formula	symmetry	case	theory	remark	Drude plasma energy (along c) [eV]
NbWSi4	P4/mmm	-	r²SCAN	doubtful	2.313
TaCoNiAl	P4mm	-	PBEsol	doubtful	3.641
cubic ZrC	-	+1.5% biaxial strain in the (001) plane	BLYP	doubtful	2.968
AgAlSi	P4/nmm	-	r²SCAN	doubtful	3.401